Simulation summary

According to DFT (r2SCAN), Y4AsP3 (C2/m) has a net moment of 0.00 μB per formula unit.